Computed values

Ca2PdAuP2 (space group P-6m2, no. 187) was studied in r2SCAN, where its main component V_zz of the EFG tensor at Ca equals -0.33 ×10²¹ V/m², its Ca-site field-gradient asymmetry parameter equals 0.00, its absolute value of the nuclear quadrupole coupling constant of calcium equals 0.330 MHz and its highest Ca NQR frequency equals 0.071 MHz.

Within r2SCAN+rVV10, CsGeI2Br (space group Cm) is found to have a main component V_zz of the EFG tensor at Br of 32.0 ×10²¹ V/m², a Br-site field-gradient asymmetry parameter of 0.00, an absolute value of the nuclear quadrupole coupling constant of bromine of 239 MHz and a highest Br NQR frequency of 119 MHz.

LiBaErS3 (space group Cmcm, no. 63) was studied in r2SCAN, where its main component V_zz of the EFG tensor at Li equals -0.037 ×10²¹ V/m², its Li-site field-gradient asymmetry parameter equals 0.14, its absolute value of the nuclear quadrupole coupling constant of lithium equals 0.036 MHz, its highest Li NQR frequency equals 0.018 MHz, its main component V_zz of the EFG tensor at Ba equals -1.48 ×10²¹ V/m² and its Ba-site field-gradient asymmetry parameter equals 0.84.

Within r2SCAN, Ba2BiVO6 (space group Cmc21, no. 36) is found to have a main component V_zz of the EFG tensor at Ba of -10.4 ×10²¹ V/m², a Ba-site field-gradient asymmetry parameter of 0.49, an absolute value of the nuclear quadrupole coupling constant of barium of 59.2 MHz, a highest Ba NQR frequency of 30.8 MHz, a main component V_zz of the EFG tensor at Bi of -31.0 ×10²¹ V/m² and a Bi-site field-gradient asymmetry parameter of 0.51.

LaYSc2 (space group Cmmm, no. 65) was studied in r2SCAN, where its main component V_zz of the EFG tensor at Sc equals 2.16 ×10²¹ V/m², its Sc-site field-gradient asymmetry parameter equals 0.04, its absolute value of the nuclear quadrupole coupling constant of scandium equals 11.5 MHz and its highest Sc NQR frequency equals 2.46 MHz.

Within r2SCAN+rVV10, BaLa2Sb2 (space group P4/mbm, no. 127) is found to have a main component V_zz of the EFG tensor at Sb of -4.45 ×10²¹ V/m².

Within r2SCAN, YZnAl (space group Pnma, no. 62) is found to have a main component V_zz of the EFG tensor at Y of -3.70 ×10²¹ V/m², an Y-site field-gradient asymmetry parameter of 0.48, a main component V_zz of the EFG tensor at Zn of 3.62 ×10²¹ V/m², a Zn-site field-gradient asymmetry parameter of 0.08, an absolute value of the nuclear quadrupole coupling constant of zinc of 10.7 MHz and a highest Zn NQR frequency of 3.20 MHz.

Ta2Ru5Si (space group Pbam, no. 55) was studied in r2SCAN, where its main component V_zz of the EFG tensor at Ta equals -7.20 ×10²¹ V/m², its Ta-site field-gradient asymmetry parameter equals 0.52, its absolute value of the nuclear quadrupole coupling constant of tantalum equals 552 MHz, its highest Ta NQR frequency equals 115 MHz, its main component V_zz of the EFG tensor at Si equals 2.46 ×10²¹ V/m² and its Si-site field-gradient asymmetry parameter equals 0.16.

Within r2SCAN, ScRuCu2 (space group P4/mmm, no. 123) is found to have a main component V_zz of the EFG tensor at Sc of 1.99 ×10²¹ V/m², a Sc-site field-gradient asymmetry parameter of 0.00, an absolute value of the nuclear quadrupole coupling constant of scandium of 10.6 MHz, a highest Sc NQR frequency of 2.26 MHz, a main component V_zz of the EFG tensor at Ru of -4.42 ×10²¹ V/m² and a Ru-site field-gradient asymmetry parameter of 0.00.

Within r2SCAN, La2Ag2In3 (space group C2/m) is found to have a main component V_zz of the EFG tensor at La of 3.32 ×10²¹ V/m², a La-site field-gradient asymmetry parameter of 0.31, an absolute value of the nuclear quadrupole coupling constant of lanthanum of 16.6 MHz, a highest La NQR frequency of 3.51 MHz, a main component V_zz of the EFG tensor at Ag of -2.02 ×10²¹ V/m² and an Ag-site field-gradient asymmetry parameter of 1.

K2ZnSnSe4 (space group I-42m) was studied in r2SCAN+rVV10, where its main component V_zz of the EFG tensor at K equals 2.17 ×10²¹ V/m², its K-site field-gradient asymmetry parameter equals 0.13, its absolute value of the nuclear quadrupole coupling constant of potassium equals 3.17 MHz, its highest K NQR frequency equals 1.59 MHz, its main component V_zz of the EFG tensor at Zn equals -1.43 ×10²¹ V/m² and its Zn-site field-gradient asymmetry parameter equals 0.00.

ordered Ta1.5Nb0.5Fe (space group P4/mmm, no. 123) was studied in r2SCAN, where its main component V_zz of the EFG tensor at Nb equals 4.91 ×10²¹ V/m², its Nb-site field-gradient asymmetry parameter equals 0.00, its absolute value of the nuclear quadrupole coupling constant of niobium equals 38.0 MHz, its highest Nb NQR frequency equals 6.33 MHz, its main component V_zz of the EFG tensor at Fe equals -2.17 ×10²¹ V/m² and its Fe-site field-gradient asymmetry parameter equals 0.00.